Calculated properties

Within GGA-PBEsol, YTaC2 (#166) is found to have a logarithmic average phonon frequency ω_log of 30.6 meV and a λep⟨(ħω)²⟩ of 533 meV². La2Th (#186) was studied in GGA-PBEsol, where its logarithmic average phonon frequency ω_log equals 7.5 meV, its defect-free London length λL equals 74 nm, its clean-limit coherence length equals 29 nm, its superconducting gap variation over the Fermi surface equals 20 % and its λep⟨(ħω)²⟩ equals 80 meV². Within GGA-PBEsol, SrPtN (#131) is found to have a logarithmic average phonon frequency ω_log of 23.4 meV and a λep⟨(ħω)²⟩ of 215 meV². Within GGA-PBEsol, PdTl2 (#140) is found to have a logarithmic average phonon frequency ω_log of 7.1 meV, a defect-free London length λL of 47 nm, a clean-limit coherence length of 760 nm and a λep⟨(ħω)²⟩ of 38 meV². Within GGA-PBEsol, NaSrAg4 (#216) is found to have a logarithmic average phonon frequency ω_log of 9.4 meV and a λep⟨(ħω)²⟩ of 34 meV². Within GGA-PBEsol, beta′-AgZn is found to have a logarithmic average phonon frequency ω_log of 9.1 meV and a λep⟨(ħω)²⟩ of 56 meV². Within GGA-PBEsol, PtGa (P213) is found to have a logarithmic average phonon frequency ω_log of 11.9 meV and a λep⟨(ħω)²⟩ of 50 meV². Within GGA-PBEsol, Ti2MoB2 (#65) is found to have a logarithmic average phonon frequency ω_log of 27.6 meV, a defect-free London length λL of 41 nm, a clean-limit coherence length of 561 nm, a superconducting gap variation over the Fermi surface of 76 %, a λep⟨(ħω)²⟩ of 507 meV² and a thermodynamic critical field Hc at 0 K of 11 mT.